Simulation summary

## Ru2RhNiAl4 (#25), -3% strain along [100], no Poisson relaxation
r2SCAN+SOC results
energy relative to the unstrained cell: 13.78 meV/atom
uniaxial stress, positive in tension: -11.79 GPa

## RhC6N6H3 (#162), under biaxial strain of +1.2% in the (0001) plane
PET-OMat-S (machine-learned potential) results
energy relative to the unstrained cell: 0.258 meV/atom
mean in-plane stress, positive in tension: 0.230 GPa

## alpha-Ti (#194), +2% uniaxial strain parallel to [0001]
spline MEAM (force field) results
energy relative to the unstrained cell: 3.063 meV/atom
uniaxial stress, positive in tension: 2.778 GPa

## Mg5Zr3 (#139), under biaxial strain of -4.5% in the (001) plane, other dimensions fixed
EAM (force field) results
energy relative to the unstrained cell: 66.63 meV/atom
mean in-plane stress, positive in tension: -12.42 GPa

## hexagonal WSi2 (P6222), +1% uniaxial strain along [1-100], other dimensions held
r²SCAN results
energy relative to the unstrained cell: 1.869 meV/atom
uniaxial stress, positive in tension: 4.414 GPa

## CsRbPtH4 (#119), -1% uniaxial strain parallel to [100]
GGA-PBEsol results
energy relative to the unstrained cell: 0.069 meV/atom
uniaxial stress, positive in tension: -0.102 GPa

## Mg2Si (Fm-3m), -2% biaxial strain in the (111) plane
SevenNet-0+D3(BJ) (machine-learned potential) results
energy relative to the unstrained cell: 5.707 meV/atom
mean in-plane stress, positive in tension: -2.279 GPa

## fcc Pt, under biaxial strain of +0.5% in the (110) plane
EAM (force field) results
energy relative to the unstrained cell: 0.717 meV/atom
mean in-plane stress, positive in tension: 1.531 GPa

## CoPt4 (#139), under biaxial strain of +1.6% in the (001) plane
r2SCAN-L results
remark: doubtful
energy relative to the unstrained cell: 6.523 meV/atom

## kesterite Cu2ZnSnS4, under biaxial strain of +3.6% in the (001) plane, other dimensions fixed
PET-OMAD-S (machine-learned potential) results
energy relative to the unstrained cell: 23.23 meV/atom
mean in-plane stress, positive in tension: 4.910 GPa

## ordered Cd0.4Zn0.6Te (#119), [100]–[001] shear strain: +1.2%
bond-order (force field) results
energy relative to the unstrained cell: 0.379 meV/atom
shear stress: 0.340 GPa

## W2MoGe2Si4 (Fmm2), +1.5% shear strain between [001] and [100]
PET-OMat-S (machine-learned potential) results
energy relative to the unstrained cell: 1.014 meV/atom
shear stress: 1.520 GPa

## GaNbO4 (C2/m), +0.75% biaxial strain in the (001) plane
r2SCAN+D3(BJ)-ATM results
energy relative to the unstrained cell: 1.552 meV/atom
mean in-plane stress, positive in tension: 2.644 GPa

## In4Al3Sb7 (#160), under biaxial strain of -1.5% in the (0001) plane
r²SCAN results
energy relative to the unstrained cell: 4.955 meV/atom
mean in-plane stress, positive in tension: -1.649 GPa

## CaAgSeCl (#166), under biaxial strain of +1.5% in the (0001) plane
rVV10 results
energy relative to the unstrained cell: 1.555 meV/atom
mean in-plane stress, positive in tension: 0.638 GPa

## Cs2SrMg2S4 (#12), under biaxial strain of +1.6% in the (001) plane
GGA-PBEsol results
energy relative to the unstrained cell: 2.809 meV/atom
mean in-plane stress, positive in tension: 0.956 GPa

## MnFe4 (#12), under biaxial strain of +1.2% in the (001) plane
MACE-MPA-0 (machine-learned potential) results
energy relative to the unstrained cell: 3.089 meV/atom
mean in-plane stress, positive in tension: 3.574 GPa

## MgCoNi3O8 (#166), under biaxial strain of -1.5% in the (11-20) plane
PET-OMAD-S (machine-learned potential) results
energy relative to the unstrained cell: 2.812 meV/atom
mean in-plane stress, positive in tension: -3.084 GPa

## Li2O (#136), +0.75% uniaxial strain parallel to [100]
rigid-ion Morse (force field) results
energy relative to the unstrained cell: -0.105 meV/atom
uniaxial stress, positive in tension: -0.384 GPa

## Si5C (#10), under biaxial strain of -1.5% in the (001) plane
PET-OMAD-S (machine-learned potential) results
energy relative to the unstrained cell: 5.433 meV/atom
mean in-plane stress, positive in tension: -3.606 GPa

## GaAl5N5P (#156), under biaxial strain of +2% in the (0001) plane
MACE-MPA-0 (machine-learned potential) results
energy relative to the unstrained cell: 8.672 meV/atom
mean in-plane stress, positive in tension: 5.782 GPa

## ordered Sn0.4Si0.2Ge0.4 (#160), under biaxial strain of -2.4% in the (0001) plane
GFN1-xTB (tight binding) results
energy relative to the unstrained cell: 8.614 meV/atom
mean in-plane stress, positive in tension: -2.089 GPa

## antiperovskite Ti3AlN, +2.4% uniaxial strain parallel to [001]
GGA-PBEsol results
energy relative to the unstrained cell: 1.368 meV/atom
uniaxial stress, positive in tension: 2.404 GPa

## Ag2CdSiSe4 (#121), -0.5% uniaxial strain parallel to [001]
r²SCAN results
energy relative to the unstrained cell: 0.060 meV/atom
uniaxial stress, positive in tension: -0.155 GPa

## Cd2Sn2PSb3 (#5), under biaxial strain of -1.2% in the (001) plane
SOGGA results
energy relative to the unstrained cell: 2.177 meV/atom
mean in-plane stress, positive in tension: -0.876 GPa

## Ta3Pd2 (#139), under biaxial strain of -1% in the (001) plane
EAM (force field) results
energy relative to the unstrained cell: 1.241 meV/atom
mean in-plane stress, positive in tension: -1.131 GPa

## HfTa2WO10 (#99), [110]–[001] shear strain: +3.6%
CHGNet 0.3.0 (machine-learned potential) results
energy relative to the unstrained cell: 1.678 meV/atom
shear stress: 0.907 GPa

## Mo3SSe5 (#8), under biaxial strain of +1.5% in the (001) plane, other dimensions fixed
MACE-MPA-0+D3(BJ) (machine-learned potential) results
energy relative to the unstrained cell: 3.970 meV/atom
mean in-plane stress, positive in tension: 2.050 GPa

## rock-salt MgSe (#225), under biaxial strain of -3% in the (001) plane
PET-OMAD-S (machine-learned potential) results
energy relative to the unstrained cell: 18.08 meV/atom
mean in-plane stress, positive in tension: -5.146 GPa

## K2Te (#225), +4.5% strain along [001], no Poisson relaxation
r²SCAN results
energy relative to the unstrained cell: 6.529 meV/atom
uniaxial stress, positive in tension: 1.033 GPa

## LiBa4Bi3O12 (Im-3m), +2% uniaxial strain along [111]
MACE-MPA-0 (machine-learned potential) results
energy relative to the unstrained cell: 2.333 meV/atom
uniaxial stress, positive in tension: 2.308 GPa

## InGaSTe (#164), under biaxial strain of -1% in the (0001) plane
BEEF-vdW results
energy relative to the unstrained cell: 1.447 meV/atom
mean in-plane stress, positive in tension: -0.689 GPa